Calculated properties

Fm-3m CaTe(100) on I41/amd TbVO4(110) by r2SCAN+rVV10 with HSE06 band edges (remark: 4f levels left out) -> VBM of the film relative to the substrate 3.92 eV, CBM of the film relative to the substrate 1.49 eV
a-Er$_{0.6}$Nb$_{0.4}$O$_{1.9}$/GaN stack by r2SCAN with hybrid band edges (remark: a learned potential made the glass; 4f levels left out) -> valence band offset (VBO, barrier for holes from the semiconductor into the insulator) 1.068 eV
TaNb2W3C3 [P3m1] by HISS -> density of states within about 0.4 eV of the Fermi energy 0.283 states/eV per atom
GaIn2BAs4 [P3m1] by PET-OMAD-S (machine-learned potential) -> modulus of rigidity (Hill average) 27.95 GPa, E$_{Hill}$ 73.19 GPa, C$_{11}$ 93.30 GPa, C$_{12}$ 47.54 GPa, C$_{13}$ 37.06 GPa, C$_{33}$ 154.6 GPa
scheelite-type sodium periodate [#88] by DFT-r2SCAN -> ΔH$_{f}$ -0.69 eV/atom [experiment: formation enthalpy = -429.3 kJ/mol (298.15 K)]
wurtzite beryllium oxide by HSE06+D3 -> theoretical band-gap energy 9.89 eV [experiment: band gap = 10.6 eV]
hexagonal NaAuF$_{2}$ [#194] by r2SCAN+rVV10 -> atomic volume 12.8 A^3/atom
BaCuGa2Si [Imm2] by DFT-r2SCAN -> reflectance dip wavelength 700 nm, reflectivity at the dip wavelength 48 %